Simulation summary

At the DFT (r2SCAN) level, orthorhombic Cu2In2O5 [Pna21] shows an isochoric heat capacity (50 K) of 28.8 J/(mol K), an isochoric heat capacity (100 K) of 75.6 J/(mol K), an isochoric heat capacity (200 K) of 144.0 J/(mol K), an isochoric heat capacity (298 K) of 179.1 J/(mol K), an isochoric heat capacity (600 K) of 211.5 J/(mol K) and an isochoric heat capacity (1000 K) of 219.6 J/(mol K). At the PET-OMAD-S (machine-learned potential) level, Sc4InN5 [Immm] shows a lowest optical phonon at the zone centre (negative if imaginary) of 122.6 cm⁻¹, a mean linear thermal expansion coefficient at 300 K of 8.399 10⁻⁶/K, a mean Grüneisen parameter at 300 K of 1.747, a heat capacity at constant pressure at 300 K of 197.2 J/(mol K) and an entropy at 298.15 K of 176.3 J/(mol K). According to DFT (r2SCAN), Sr2Cu15Ga2 [R-3m] has an energy above hull of 66 meV/atom, a cohesive energy of 3.61 eV/atom, a states at Fermi level of 0.40 per eV per atom, an unenhanced Sommerfeld coefficient of 18.1 mJ/(mol K²) and a density of 7.68 g/cm³. At the DFT (r2SCAN) level, Ni4IrZn3 [Pmma] shows an energy above hull of 46 meV/atom, a cohesive energy of 3.92 eV/atom, a states at Fermi level of 0.73 per eV per atom, an unenhanced Sommerfeld coefficient of 13.84 mJ/(mol K²), a density of 10.9 g/cm³ and a formation energy with spin-orbit coupling of -0.156 eV/atom. According to DFT (r2SCAN), tetragonal VRhPdCu [P4mm] has an energy above hull of 57 meV/atom, a cohesive energy of 4.76 eV/atom, a states at Fermi level of 0.34 per eV per atom, an unenhanced Sommerfeld coefficient of 3.24 mJ/(mol K²) and a density of 9.97 g/cm³. According to DFT (r2SCAN), orthorhombic ZrVCo2 [Pnma] has an energy above hull of 166 meV/atom, a cohesive energy of 5.02 eV/atom, a states at Fermi level of 0.70 per eV per atom, an unenhanced Sommerfeld coefficient of 6.60 mJ/(mol K²) and a density of 7.76 g/cm³. At the DFT (r2SCAN) level, cubic TiVMoIr [F-43m] shows an energy above hull of 9 meV/atom, a cohesive energy of 6.12 eV/atom, a states at Fermi level of 0.26 per eV per atom, an unenhanced Sommerfeld coefficient of 2.40 mJ/(mol K²), a density of 11.14 g/cm³ and a formation energy with spin-orbit coupling of -0.596 eV/atom. At the DFT (r2SCAN) level, MoNi6Zn [Pmm2] shows an energy above hull of 55 meV/atom, a cohesive energy of 4.43 eV/atom, a states at Fermi level of 0.74 per eV per atom, an unenhanced Sommerfeld coefficient of 13.92 mJ/(mol K²) and a density of 9.46 g/cm³. According to DFT (r2SCAN), orthorhombic Ac3AgHg2 [Cmmm] has an energy above hull of 0.0 meV/atom, a cohesive energy of 2.86 eV/atom, a states at Fermi level of 0.83 per eV per atom, an unenhanced Sommerfeld coefficient of 11.70 mJ/(mol K²), a density of 10.25 g/cm³ and a formation energy with spin-orbit coupling of -0.500 eV/atom. According to PBEsol+DMFT, TaNb2W6Al3 [Immm] has an electronic heat capacity coefficient γ of 27.00 mJ/(mol K²). According to r2SCAN+rVV10, monoclinic TiTaTe4 [P2/m] has an energy above hull of 16 meV/atom, a cohesive energy of 4.49 eV/atom, a states at Fermi level of 0.54 per eV per atom, an unenhanced Sommerfeld coefficient of 7.56 mJ/(mol K²), a density of 7.46 g/cm³ and a formation energy with spin-orbit coupling of -0.609 eV/atom. According to r2SCAN+U+rVV10, FeCl3F4 [P-1] has an energy above hull of 74 meV/atom, a states at Fermi level of 0.27 per eV per atom, an unenhanced Sommerfeld coefficient of 5.04 mJ/(mol K²) and a density of 2.69 g/cm³. At the r2SCAN+rVV10 level, monoclinic In2SnBi2 [C2/m] shows an energy above hull of 124 meV/atom, a cohesive energy of 2.68 eV/atom, a states at Fermi level of 0.42 per eV per atom, an unenhanced Sommerfeld coefficient of 4.95 mJ/(mol K²), a density of 8.74 g/cm³ and a formation energy with spin-orbit coupling of 0.096 eV/atom. According to DFT (r2SCAN), AuTaS2 [P-6m2] has an energy above hull of 2 meV/atom, a cohesive energy of 5.22 eV/atom, a states at Fermi level of 0.09 per eV per atom, an unenhanced Sommerfeld coefficient of 0.88 mJ/(mol K²), a density of 9.88 g/cm³ and a formation energy with spin-orbit coupling of -0.884 eV/atom. At the DFT (r2SCAN) level, orthorhombic Sr2CeO4 [Pbam] shows a vibrational entropy (50 K) of 11.9 J/(mol K), a vibrational entropy (100 K) of 46.9 J/(mol K), a vibrational entropy (200 K) of 119.0 J/(mol K), a vibrational entropy (298 K) of 175.0 J/(mol K), a vibrational entropy (600 K) of 287.7 J/(mol K) and a vibrational entropy (1000 K) of 374.5 J/(mol K). At the DFT (r2SCAN) level, tetragonal BaHg2O2Cl2 [P4/mbm] shows a vibrational entropy (50 K) of 48.3 J/(mol K), a vibrational entropy (100 K) of 113.4 J/(mol K), a vibrational entropy (200 K) of 203.0 J/(mol K), a vibrational entropy (298 K) of 263.2 J/(mol K), a vibrational entropy (600 K) of 378.7 J/(mol K) and a vibrational entropy (1000 K) of 466.2 J/(mol K). According to PBEsol+DMFT, triclinic Mo4Cu [P-1] has an electronic heat capacity coefficient γ of 11.470 mJ/(mol K²). At the DFT (r2SCAN) level, tetragonal LaZnGa2Al [I-4m2] shows an energy above hull of 0.0 meV/atom, a cohesive energy of 3.51 eV/atom, a states at Fermi level of 0.29 per eV per atom, an unenhanced Sommerfeld coefficient of 3.45 mJ/(mol K²) and a density of 6.20 g/cm³. According to PBEsol+DMFT, rhombohedral Ru3CrN4 [R-3m] (with the lattice vectors of Ti3CrN4) has an electronic heat capacity coefficient γ of 49.456 mJ/(mol K²). According to r2SCAN+rVV10, monoclinic La4Te2SeS [P2/m] has an energy above hull of 3 meV/atom, a cohesive energy of 5.57 eV/atom, a states at Fermi level of 0.36 per eV per atom, an unenhanced Sommerfeld coefficient of 6.72 mJ/(mol K²), a density of 6.35 g/cm³ and a formation energy with spin-orbit coupling of -2.100 eV/atom. At the r2SCAN+rVV10 level, RbLaSeS [R3m] shows an isochoric heat capacity (50 K) of 43.2 J/(mol K), an isochoric heat capacity (100 K) of 75.2 J/(mol K), an isochoric heat capacity (200 K) of 92.4 J/(mol K), an isochoric heat capacity (298 K) of 96.4 J/(mol K), an isochoric heat capacity (600 K) of 98.8 J/(mol K) and an isochoric heat capacity (1000 K) of 99.6 J/(mol K). At the PBEsol+DMFT level, orthorhombic MnB4 [Pnnm] shows an electronic heat capacity coefficient γ of 9.185 mJ/(mol K²). At the r2SCAN+rVV10 level, trigonal Bi4GeTe7 [P-3m1] shows a vibrational entropy (50 K) of 130 J/(mol K), a vibrational entropy (100 K) of 289 J/(mol K), a vibrational entropy (200 K) of 482 J/(mol K), a vibrational entropy (298 K) of 599 J/(mol K), a vibrational entropy (600 K) of 806 J/(mol K) and a vibrational entropy (1000 K) of 960 J/(mol K). Experiment gives it a standard entropy of 611 J/(mol K) (298 K, EMF). At the r2SCAN+rVV10 level, monoclinic Ba2CeUAs4 [P2/m] shows an energy above hull of 0.0 meV/atom, a cohesive energy of 4.76 eV/atom, a states at Fermi level of 0.81 per eV per atom, an unenhanced Sommerfeld coefficient of 15.20 mJ/(mol K²), a density of 6.48 g/cm³ and a formation energy with spin-orbit coupling of -1.389 eV/atom.